Q: What does r²SCAN give for Hf2ZrNbN4 (hafnium zirconium niobium nitride) in R-3m?
A: The heat of formation is -1.72 eV/atom.